Calculated properties

Ta2GaC MAX phase, +1.2% uniaxial strain along [1-100] by DFT-PBEsol -> theoretical bandgap energy 0.00 eV
CeRuSi2 [P2_1/m] by DFT (r2SCAN) -> electric field gradient Vzz at Ru -4.01 ×10²¹ V/m², quadrupole asymmetry parameter for ruthenium 0.23, Ru quadrupolar coupling magnitude 44.6 MHz, highest Ru NQR frequency 13.3 MHz
SrMn2C2 [I4/mmm] by DFT (r2SCAN) -> reflection dip wavelength λ_dip 410 nm, reflectance at the local minimum of the reflection spectrum 27 %
Rb3PdH5 [P4/mbm], native Pd interstitial by r2SCAN with HSE06 band edges (remark: further charges may be stable) -> double donor level (2+/1+) above Ev 0.46 eV, double donor level (2+/1+) below Ec 3.35 eV, donor level (1+/0) above Ev 0.89 eV, donor ionization energy (1+/0) 2.92 eV
MgFeNpO6 [P-31c] by r2SCAN+U -> energy above the hull (EAH) 176 meV/atom, density ρ 6.66 g cm⁻³
Cr4Ni15Ga [P4/mmm] by DFT (r2SCAN) -> mean Bader atomic volume of chromium 9.7 Å³, mean Bader atomic volume of nickel 11.3 Å³, mean Bader atomic volume of gallium 10.9 Å³
Li2GeO3 [Cmc21], interstitial Li by r2SCAN with HSE06 band edges (remark: further charges may be stable) -> number of unpaired electrons (q = +1) 0.00, number of unpaired electrons (q = 0) 1
V12CrSi3 [Pmmm] by DFT (r2SCAN) -> atomic volume 12.8 A^3/atom
a-Nb2O5, electrons trapped by the film itself, mean over sites by hybrid DFT (HSE06) (remark: this method failed its lab check; a learned potential made the glass) -> acceptor ionization energy (0/1-) 3.94 eV, acceptor level (0/1-) below Ec 0.37 eV, double acceptor level (1-/2-) above Ev 4.03 eV, double acceptor level (1-/2-) below Ec 0.28 eV, transition level (0/2-) above Ev 3.99 eV, transition level (0/2-) below Ec 0.33 eV
Hg3Zn3Se2Te4 [Pmm2], neutral Hg vacancy (site 2 of 3), 24-atom cell, from the pure elements by hybrid DFT (HSE06) -> formation energy E_f 1.19 eV
TmZn5 [P63/mmc] by DFT (r2SCAN) -> number of electrons in occupied 5d states per Tm atom 3.0, centroid of the occupied Tm 5d PDOS (EF = 0) -2.25 eV, number of electrons in occupied 3d states per Zn atom 10, centroid of the occupied Zn 3d PDOS (EF = 0) -7.72 eV
PtAgCu6 [P4/mmm] by DFT (LDA) -> theoretical bandgap energy 0.00 eV
alpha-MoCl5 [C2/m] by r2SCAN+U+rVV10 -> largest atomic magnetic moment 0.76 μB, Js 0.08 T, ferromagnetic stabilization energy relative to the lowest competing magnetic order 3 meV per magnetic atom
V2Se3 [R-3] by PET-OMat-S (machine-learned potential) -> minimum optical phonon frequency ω_min at the Γ point (imaginary modes negative) -104.3 cm^-1
Sr2Zn3AlSi4 [P-4m2] by DFT (r2SCAN) -> volume-normalized absorption cross section of a small nanosphere in water (400–700 nm) 10 μm²/μm³, volume-normalized absorption cross section of a small nanosphere in water (700–1350 nm) 5.8 μm²/μm³
RbBeH3 [P2_1/c] by DFT (r2SCAN) -> energy above the hull (EAH) 0.0 meV/atom, atomization energy per atom 2.63 eV atom⁻¹, density ρ 2.13 g cm⁻³
CsAuSe2 [Cmcm] by r2SCAN+rVV10 -> theoretical minimum direct band gap 1.28 eV, theoretical fundamental gap including spin–orbit effects 1.04 eV
AlN–AlGaN (Al fraction 0.3125) heterointerface, strained to GaN (0001) by HSE06+SOC (remark: this method failed a lab check: barrier for holes) -> ΔEv (first layer relative to the second layer) -0.276 eV
Nb2HfC3 [Immm], on the lattice of Nb2TiC3 by DFT (LDA) -> mean density of states in a window of roughly ±0.2 eV centred on EF 0.295 states/eV per atom
Sr2BiGaSe5 [Cmc2_1], at 600 K by r2SCAN+rVV10 -> median velocity of phonons carrying heat along the worst-conducting direction 1.3 km s⁻¹, median relaxation time of heat-carrying phonons along the lowest-κ direction 8.6 ps
HfReB2 [Amm2] by DFT-PBEsol -> minimum optical phonon frequency ω_min at the Γ point (imaginary modes negative) 140.6 cm^-1
Ca2Ga4Se7S [Pm] by DFT (r2SCAN) -> orientationally averaged electronic relative permittivity εr,∞ 6.077, zero-frequency electronic refractive index (directional average) 2.465
SrInVF6 [P312] by DFT-PBEsol -> ΔHf -2.87 eV atom⁻¹
ordered LiAlSe0.5S1.5 [P1] by PET-OMAD-S (machine-learned potential) -> atomic volume 20.3 A^3/atom